Calculated properties

* YVO8Se2 [Aem2, #39], n-type conduction: r²SCAN + spin-orbit coupling maximum power factor divided by relaxation time at 300 K 16 ×10¹⁰ W/(m K² s), maximum power factor divided by relaxation time at 600 K 23 ×10¹⁰ W/(m K² s), maximum power factor divided by relaxation time at 900 K 27 ×10¹⁰ W/(m K² s)
* protactinium(V) oxybromide [C2/m, #12], n-type conduction: r²SCAN + spin-orbit coupling (remark: The electrons are so heavy that they may hop rather than move in bands, which the calculation assumes) maximum power factor divided by relaxation time at 300 K 4.1 ×10¹⁰ W/(m K² s), maximum power factor divided by relaxation time at 600 K 5.6 ×10¹⁰ W/(m K² s), maximum power factor divided by relaxation time at 900 K 6.3 ×10¹⁰ W/(m K² s)
* Mg2Ca2As2O [I4/mmm, #139], holes: r²SCAN + spin-orbit coupling maximum PF/τ at 300 K with a Seebeck coefficient of at least 100 μV/K in magnitude 11 ×10¹⁰ W/(m K² s)
* C16H16I2O14Zn2 [C2], holes: r²SCAN + spin-orbit coupling (remark: The holes are so heavy that they may hop rather than move in bands, which the calculation assumes) maximum power factor divided by relaxation time at 300 K 3.6 ×10¹⁰ W/(m K² s), maximum power factor divided by relaxation time at 600 K 3.0 ×10¹⁰ W/(m K² s), maximum power factor divided by relaxation time at 900 K 2.5 ×10¹⁰ W/(m K² s)